DFT results

Formula	Space group	Method	Result	observed
SnMgSe2	P-6m2, hexagonal	DFT-LDA	formation energy -0.67 eV atom⁻¹	-
IrSi3	P63mc, hexagonal	LAK	lattice constant a 4.725 Å; unit cell dimension c 6.466 Å	a = 4.35, c = 6.63 Å (hexagonal)